We ran DD-r2SCANH on Xe in Fm-3m and found that its k at 589 nm is 0.000.